1. Cs$_3$AuBr$_2$ (cesium gold bromide) [I4/mmm, no. 139]: PBEsol frequency of the lowest Γ-point optical mode (negative values denote imaginary frequencies) 17.02 cm-1, direction-averaged optical dielectric constant 3.070, directionally averaged long-wavelength refractive index 1.752, Δn (n$_e$ − n$_o$) -0.029
2. Cd3In2GaP3Se3 [Cm], -0.8% biaxial strain in the (010) plane: HSE06 frequency of the lowest Γ-point optical mode (negative values denote imaginary frequencies) 46.76 cm-1
3. SnIn$_2$STe$_2$ [P3m1, no. 156]: r2SCAN frequency of the lowest Γ-point optical mode (negative values denote imaginary frequencies) 40.61 cm-1
4. LiNbO3-type ZnGeO$_3$ [R3c, no. 161], +2% uniaxial strain along [11-20]: PBEsol frequency of the lowest Γ-point optical mode (negative values denote imaginary frequencies) 121.1 cm-1, direction-averaged optical dielectric constant 4.915, directionally averaged long-wavelength refractive index 2.217
5. LaIn$_2$AuO$_6$ (lanthanum indium gold oxide) [P$\bar{1}$, no. 2]: PBEsol frequency of the lowest Γ-point optical mode (negative values denote imaginary frequencies) 89.07 cm-1, direction-averaged optical dielectric constant 5.536, directionally averaged long-wavelength refractive index 2.353
6. Sc3As2S [P-3m1], +3.6% biaxial strain in the (0001) plane, other dimensions held: HSE06 frequency of the lowest Γ-point optical mode (negative values denote imaginary frequencies) 102.3 cm-1
7. Zr$_3$S$_2$Se$_4$ [P3m1, no. 156]: rVV10 frequency of the lowest Γ-point optical mode (negative values denote imaginary frequencies) 21.83 cm-1
8. intermetallic Hf$_4$RuCo [I422, no. 97]: SOGGA frequency of the lowest Γ-point optical mode (negative values denote imaginary frequencies) 70.93 cm-1
9. Ag2ZnGeS3Te [Cm], on the lattice of Ag2ZnSnS3Te: MACE-MPA-0+D3(BJ) (machine-learned potential) frequency of the lowest Γ-point optical mode (negative values denote imaginary frequencies) 42.09 cm-1
10. intermetallic TaNi$_5$ [Cmmm, no. 65]: PET-OMat-S (machine-learned potential) frequency of the lowest Γ-point optical mode (negative values denote imaginary frequencies) 147.0 cm-1
11. CdPbBr$_2$I$_2$ [C2/m, no. 12], +1.12% shear strain between [010] and [001]: LDA frequency of the lowest Γ-point optical mode (negative values denote imaginary frequencies) 32.57 cm-1
12. BaBiSe$_3$ (barium bismuth selenide) [Imma, no. 74]: optB88-vdW frequency of the lowest Γ-point optical mode (negative values denote imaginary frequencies) -54.36 cm-1